Computed values

* Tb₃Co₂Ge₄ (space group C2/m): r2SCAN volume of the unit cell 339.7 Å³, number of formula units Z 2
* Zr₃Mo₃C₂N₄ (space group P3m1): optB86b-vdW volume of the unit cell 136.2 Å³, number of formula units Z 1, volume per atom 11.35 Å³
* ordered LiIn₀.₅Al₀.₅Se₂ (space group I4̄): r2SCAN volume of the unit cell 395.6 Å³, number of atoms in the cell 16, volume per atom 24.72 Å³
* CsRb₃Pd₂H₄ (space group Amm2): N12 volume of the unit cell 494.8 Å³, number of formula units Z 2
* CaNi₂Si₂ (space group I4/mmm): PBEsol volume of the unit cell (Z = 2) 149.2 Å³
* CaAg₂Ga₂ (space group P4/nmm): r2SCAN volume of the unit cell 205.0 Å³, number of formula units Z 2, volume per atom 20.50 Å³
* Sc₂ZnN (space group Cmcm): PBEsol volume of the unit cell 235.1 Å³, number of atoms in the cell 16
* Mg₄Ta₂Ni₃Pd₃ (space group P4/mmm): rev-vdW-DF2 volume of the unit cell (Z = 1) 179.1 Å³, volume per atom 14.93 Å³
* ZrBrCl (space group P3̄m1): r2SCAN+rVV10 volume of the unit cell (Z = 4) 277.8 Å³
* Fe₃MnNi₁₂ (space group P4/mmm): HSE06 volume of the unit cell 180.9 Å³, number of formula units Z 1
* TiVO₃ (space group R3̄): r2SCAN+U volume of the unit cell (hexagonal axes) 314.7 Å³, number of formula units Z 6
* ordered InSe₀.₇₅S₀.₂₅ (space group Pm3̄m): r2SCAN volume of the unit cell (8 atoms) 196.7 Å³, volume per atom 24.58 Å³
* ordered Hf₀.₅Ti₀.₅WSi₂ (space group Pm): PBE volume of the unit cell 122.1 Å³, number of atoms in the cell 8, volume per atom 15.26 Å³
* CdCuSSe (space group R3m): SevenNet-0 (machine-learned potential) volume of the unit cell (hexagonal axes, 12 atoms) 228.0 Å³, volume per atom 19.00 Å³
* C15 HfV₂: PBEsol volume of the unit cell (Z = 8) 376.1 Å³
* NbRuAl (space group Amm2): r2SCAN volume of the unit cell 371.8 Å³, number of formula units Z 8
* PbBiSbTe₄ (space group I4̄m2): PBEsol volume of the unit cell 482.0 Å³, number of formula units Z 2
* CaMgBiH (space group P4/nmm): SevenNet-l3i5 (machine-learned potential) volume of the unit cell 182.6 Å³, number of atoms in the cell 8
* GaAl7N8 (space group Cm): HSE06 volume of the unit cell 336.0 Å³, number of formula units Z 2
* InGaNAs (space group R3m): MACE-MPA-0 (machine-learned potential) volume of the unit cell (hexagonal axes) 233.9 Å³, number of atoms in the cell 12
* ordered Pb₂CdSe₂.₅Te₀.₅ (space group P3̄m1): MACE-MPA-0 (machine-learned potential) volume of the unit cell (12 atoms) 345.3 Å³
* γ-MoC (space group P-6m2): AM05 volume of the unit cell 20.22 Å³, number of atoms in the cell 2
* Rh₅CoAl₆ (space group Cmmm): PBE volume of the unit cell (Z = 2) 317.6 Å³, volume per atom 13.23 Å³
* Cd₂MgS₃ (space group I4̄m2): PBE volume of the unit cell 298.7 Å³, number of formula units Z 2, volume per atom 24.89 Å³
* NaBiSTe (space group R3m): r2SCAN volume of the unit cell (hexagonal axes) 339.1 Å³, number of atoms in the cell 12
* TiGe (space group F4̄3m): PET-OMat-S (machine-learned potential) volume of the unit cell (Z = 4) 199.9 Å³
* ordered Ba₀.₅Ca₀.₅Se (space group P4/mmm): PBEsol volume of the unit cell (4 atoms) 123.5 Å³
* SrAu2Te2 (space group P-3m1): optPBE-vdW volume of the unit cell 156.7 Å³, number of atoms in the cell 5
* geikielite (MgTiO3) (space group R-3): revPBE volume of the unit cell (hexagonal axes) 322.5 Å³, number of formula units Z 6
* ScCo₄Zn (space group F4̄3m): r2SCAN+rVV10 volume of the unit cell (Z = 4) 305.8 Å³
* Nb₂V₄O₉ (space group Cc): HSE06 volume of the unit cell (60 atoms) 650.4 Å³
* Zr₂AuGa (space group Pmm2): PBEsol volume of the unit cell (Z = 1) 74.72 Å³